Rh3Zn2Ge (Cmmm) was studied in DFT-r2SCAN, where its elastic modulus c44 equals 89.1 GPa, its elastic modulus c55 equals 93.2 GPa and its elastic modulus c66 equals 74.3 GPa.
PdSeS (P212121) was studied in r2SCAN+rVV10, where its elastic modulus c44 equals 5.1 GPa, its elastic modulus c55 equals 8.7 GPa and its elastic modulus c66 equals 57.7 GPa.
Nb2Si2O8(SO4) (Cc) was studied in DFT-r2SCAN, where its elastic modulus c11 equals 196 GPa, its elastic modulus c12 equals 92.3 GPa, its elastic modulus c13 equals 61.9 GPa, its elastic modulus c22 equals 189 GPa, its elastic modulus c23 equals 58.6 GPa and its elastic modulus c33 equals 57.4 GPa.
La2InSi2 (P4/mbm) was studied in DFT-r2SCAN, where its elastic modulus c11 equals 76.9 GPa, its elastic modulus c12 equals 42.2 GPa, its elastic modulus c13 equals 54.8 GPa, its elastic modulus c33 equals 123 GPa, its elastic modulus c44 equals 58.5 GPa and its elastic modulus c66 equals 47.7 GPa.
Bi2MnIrO8 (Cmmm) was studied in r2SCAN+U, where its elastic modulus c44 equals 37.4 GPa, its elastic modulus c55 equals 101 GPa and its elastic modulus c66 equals 26.5 GPa.
Within DFT-r2SCAN, Ti2NbC2 (C2/c) is found to have an elastic modulus c11 of 412 GPa, an elastic modulus c12 of 92.8 GPa, an elastic modulus c13 of 130 GPa, an elastic modulus c22 of 331 GPa, an elastic modulus c23 of 89.6 GPa and an elastic modulus c33 of 397 GPa.
CrRhTe4 (P2/m) was studied in r2SCAN+rVV10, where its elastic modulus c46 equals 9.3 GPa.
Within r2SCAN+rVV10, RbTlSe5 (Cm) is found to have an elastic modulus c44 of 10.6 GPa, an elastic modulus c55 of 17.5 GPa, an elastic modulus c66 of 16.8 GPa, an elastic modulus c15 of -4.9 GPa, an elastic modulus c25 of -5.7 GPa and an elastic modulus c35 of 0.9 GPa.
Within DFT-r2SCAN, Ca4SnP (P4/mmm) is found to have an elastic modulus c11 of 70.8 GPa, an elastic modulus c12 of 32.4 GPa, an elastic modulus c13 of 15.4 GPa, an elastic modulus c33 of 87.9 GPa, an elastic modulus c44 of 17.3 GPa and an elastic modulus c66 of 37.4 GPa.
Within DFT-r2SCAN, GdNiIn (P-62m) is found to have an elastic modulus c11 of 134 GPa, an elastic modulus c12 of 59.8 GPa, an elastic modulus c13 of 77.8 GPa, an elastic modulus c33 of 110 GPa and an elastic modulus c44 of 57.7 GPa.
Within r2SCAN+U, monoclinic Li3TiF6 is found to have an elastic modulus c46 of 2.4 GPa.
Within DFT-r2SCAN, Ba2SrMg2In2 (R-3m) is found to have an elastic modulus c11 of 55.2 GPa, an elastic modulus c12 of 10.9 GPa, an elastic modulus c13 of 7.9 GPa, an elastic modulus c33 of 12.2 GPa, an elastic modulus c44 of 17.7 GPa and an elastic modulus c14 of -1.0 GPa.
Ba8In8O19 (Cm) was studied in DFT-r2SCAN, where its elastic modulus c46 equals -1.8 GPa.
C9H8N2O6 (P-1) was studied in r2SCAN+rVV10, where its elastic modulus c45 equals 7.6 GPa, its elastic modulus c46 equals -9.5 GPa and its elastic modulus c56 equals -4.8 GPa.
V2O3 (C2/c) was studied in r2SCAN+U, where its elastic modulus c11 equals 390 GPa, its elastic modulus c12 equals 134 GPa, its elastic modulus c13 equals 171 GPa, its elastic modulus c22 equals 317 GPa, its elastic modulus c23 equals 152 GPa and its elastic modulus c33 equals 338 GPa.
Ca3Y3MgSe8 (R-3m) was studied in r2SCAN+rVV10, where its elastic modulus c11 equals 111 GPa, its elastic modulus c12 equals 32.0 GPa, its elastic modulus c13 equals 39.6 GPa, its elastic modulus c33 equals 92.2 GPa, its elastic modulus c44 equals 47.1 GPa and its elastic modulus c14 equals -15.2 GPa.